Calculated properties

With r2SCAN shifted to the HSE06 gap, we obtain for K2Na2OsO6 (space group C2/m) a calculated onset above band gap of 0.29 eV, an onset of direct absorption at 10 per μm of 3.32 eV, a direct absorption at 589 nm of 0.00 per μm and an efficiency of an ideal solar cell 0.5 μm thick by direct absorption of 6.5 %.
Calculations on KBrO3 (space group R3m, No. 160) with DFT (r2SCAN) yield an energy above hull of 145 meV/atom, a cohesive energy of 2.81 eV/atom and a density of 3.28 g/cm³. Experiment gives it a density of 3.27 g/cm³ (hexagonal, 298 K).
With hybrid DFT (HSE06), we obtain for O_Te in zincblende MgTe a transition level above valence band (0/-1) of 2.82 eV and a transition level below conduction band (0/-1) of 0.51 eV.
Calculations on ZrTaRu2Si2 (zirconium tantalum ruthenium silicide) (space group Pm, No. 6) with DFT (r2SCAN) (remark: metallic, and in good metals electrons carry most of the heat) yield a bulk over shear modulus of 2.12, a longitudinal sound speed of 6.24 km/s, a transverse sound speed of 3.36 km/s, a mean sound speed of 3.75 km/s, a Debye temperature of 451 K and a minimum lattice thermal conductivity of 1.2 W/(m K).
Calculations on Zn6Sb (zinc antimonide) (space group P4/mmm, No. 123) with DFT (r2SCAN) yield a permittivity at 633 nm (ε1) of -24 and a permittivity at 633 nm (ε2) of 18.
Calculations on v_La in La2MgGeO6 (space group R-3, No. 148) with hybrid DFT (HSE06) yield a transition level above valence band (+1/0) of 0.97 eV, a transition level below conduction band (+1/0) of 5.03 eV, a transition level above valence band (-2/-3) of 1.17 eV and a transition level below conduction band (-2/-3) of 4.83 eV.
Calculations on the Ca-La-Au compound CaLaAu2 (space group P2_1/m, No. 11) with DFT (r2SCAN) yield a states at Fermi level with spin-orbit coupling of 0.76 per eV per atom.
With DFT (r2SCAN), we obtain for Yb6TeO12 (space group R-3, No. 148) a calculated least direct gap of 0.77 eV and a calculated band gap with spin-orbit coupling of 0.62 eV.
With DFT (r2SCAN), we obtain for the Sc-Fe-Pd compound Sc4FePd3 (space group P4/mmm, No. 123) a states at the Fermi level of 0.70 per eV per atom.
With r2SCAN+rVV10, we obtain for amorphous HfZrOxNy (Hf:Zr = 91:9, O:N = 54:46) (remark: a learned potential made the glass) a density of 9.60 g/cm³.
Calculations on B2 TbCd with DFT (r2SCAN) yield a permittivity at 633 nm (ε1) of 0.33 and a permittivity at 633 nm (ε2) of 17.
With DFT (r2SCAN), we obtain for rhombohedral LaAlO3 (space group R-3c) an energy above hull of 0.0 meV/atom, a cohesive energy of 6.83 eV/atom and a density of 6.51 g/cm³. When it is measured, the density is 6.532 g/cm³ (perovskite, from unit-cell volume).
Calculations on the Cu-Ni-In compound CuNi2In (space group I-4m2, No. 119) (lattice fixed to that of PtNi2In) with DFT (LDA) yield a magnetic moment of 0.00 μB per atom.
Calculations on the random-alloy phase of Re1−xHfx (x = 0.25) (space group P6_3/mmc, No. 194) with DFT (r2SCAN) (remark: The cell didn't keep the structure that is given, since the atoms of one kind of site moved 0.42 Å together, its atoms lie 0.40 Å (rms) from their sites and it was strained by 11%, so its values are those of a distorted form) yield a formation energy of -0.02 eV per atom.
Calculations on NiSi (nickel silicide) (space group P6_3/mmc, No. 194) with hybrid DFT (HSE06) yield a lowest optical phonon at the zone centre (negative if imaginary) of 181.2 cm⁻¹.
Calculations on Sc2Ti3N4 (scandium titanium nitride) (space group P-3m1, No. 164) (biaxially strained by +1% in the (0001) plane) with DFT (LDA) yield a calculated band gap of 0.00 eV.
Calculations on Ba2SiSe2S2 (space group P21/m) (at 300 K) with r2SCAN+rVV10 yield a lattice thermal conductivity of 0.51 W/(m K), an isotopically pure lattice thermal conductivity of 0.51 W/(m K), a lattice thermal conductivity in 100 nm grains of 0.46 W/(m K), a lattice thermal diffusivity of 0.37 mm²/s, an isochoric heat capacity of 1.36 MJ/(m³ K) and a heat capacity weighted anharmonic linewidth percent of frequency of 6.7.
Calculations on Sr3BiMnO6 (strontium bismuth manganese oxide) (space group P2_1/c, No. 14) with r2SCAN+U yield a largest spin moment within a sphere of 3.13 μB and a best other order less best altermagnet of 0.0 meV per magnetic atom.
With DFT (r2SCAN), we obtain for GaBF4 (space group Pnma) an electron Frohlich coupling of 8.22, a hole Frohlich coupling of 22.8 and a mean longitudinal polar phonon of 28 meV.
With DFT (PBEsol), we obtain for calcite-type AlBO3 (space group R-3c) (temperature: 300) a lattice thermal conductivity in its best direction at 300 K by the Boltzmann equation in PBEsol of 41.92 W/(m K), a mean lattice thermal conductivity with one isotope of each element at 300 K by the Boltzmann equation in PBEsol of 41.60 W/(m K), a share of the heat-carrying phonons' scattering that is by four-phonon collisions at 300 K by the Boltzmann equation in PBEsol of 3.4 %, a free path beyond which half of the heat is carried at 300 K by the Boltzmann equation in PBEsol of 35.4 nm, a lattice thermal conductivity along a at 300 K by the Boltzmann equation in PBEsol of 41.92 W/(m K) and a lattice thermal conductivity along b at 300 K by the Boltzmann equation in PBEsol of 41.92 W/(m K).
With r2SCAN+rVV10, we obtain for InMo3Se3 (indium molybdenum selenide) (space group P6_3/m, No. 176) (remark: metallic, and in good metals electrons carry most of the heat) a bulk over shear modulus of 1.83, a longitudinal sound speed of 3.37 km/s, a transverse sound speed of 1.89 km/s, a mean sound speed of 2.11 km/s, a Debye temperature of 224 K and a minimum lattice thermal conductivity of 0.51 W/(m K).
With rVV10, we obtain for MgAt2 (space group P4_2/nmc, No. 137) a lowest optical phonon at the zone centre (negative if imaginary) of 22.64 cm⁻¹.
With DFT (r2SCAN), we obtain for Ga2Se2S (space group Cc, No. 9) a strongest Raman line of 170 cm-1, a strongest Raman line percent of area of 45, a strongest Raman line efficiency of 2000 ×10⁻⁹ per cm per sr, a total Raman efficiency of 4400 ×10⁻⁹ per cm per sr and a mean electronic permittivity of 6.25.
With DFT (r2SCAN), we obtain for CaY2Ag3In3 (space group Amm2) a wavelength (dip in reflectance) of 490 nm and a reflectance (dip in reflectance) of 48 %.
Calculations on CsPd2F5 (cesium palladium fluoride) (space group Imma, No. 74) (T = 300 K) with DFT (r2SCAN) yield a cubic forces at classical thermal displacements percent of harmonic of 23, a four phonon percent of heat carrying phonons scattering of 21 and a tunnelling percent of conductivity of 24.
With hybrid DFT (HSE06), we obtain for the (0001) surface plane of Nb3Cl8 (niobium chloride) (space group P-3m1, No. 164) (outermost layer 3 Cl, subsurface Cl, from the bulk band edges) a surface electron affinity of 4.06 eV.
With HSE06+D3, we obtain for InSH (space group Pm, No. 6) a lattice constant a of 3.869 Å, a lattice constant b of 10.46 Å, a lattice constant c of 3.869 Å, a density of 3.620 g/cm³, a mean distance to the nearest neighbour of 1.925 Å and a β of the conventional cell of 120.0 °.
With DFT (PBEsol), we obtain for the Ta-Rh compound TaRh2 (space group Cmcm, No. 63) a volume of 14.8 Å³ per atom.
With r2SCAN + SOC, we obtain for ordered Ga0.25Al0.75Sb (space group P-43m, No. 215) (remark: The undoped crystal's own electrons and holes change the coefficient by 10 μV/K or more up to 10¹⁸ per cm³ at 900 K, and the second set's often at heavier doping and lower temperature too. Those values hang on the gap, and on giving electrons and holes the same relaxation time. r2SCAN usually makes a gap too narrow. HSE06 gives these bands a gap of 0.90 eV) a undoped conductivity over relaxation time (300 K) of 1.2e-05 ×10¹⁸ per Ω m s, a undoped conductivity over relaxation time (600 K) of 0.0098 ×10¹⁸ per Ω m s and a undoped conductivity over relaxation time (900 K) of 0.12 ×10¹⁸ per Ω m s.
Calculations on the La-Ag-In compound La3AgIn3 (space group C2/m, No. 12) with DFT (r2SCAN) yield a plasma frequency of 1.85 eV, a rms Fermi velocity of 2.49 ×10⁵ m/s, a resistivity times mean free path of 39.7 ×10⁻¹⁶ Ω m², a lowest plasma frequency of 1.43 eV, a highest plasma frequency of 2.31 eV and a resistivity times mean free path along best axis of 27.2 ×10⁻¹⁶ Ω m².
Calculations on AgAuTe2Se2 (space group P2/c) with hybrid DFT (HSE06) yield a calculated band gap with spin-orbit coupling of 0.00 eV.
With hybrid DFT (HSE06), we obtain for Rb2BaPu2O7 (rubidium barium plutonium oxide) (space group I4/mmm, No. 139) a calculated band gap of 2.50 eV.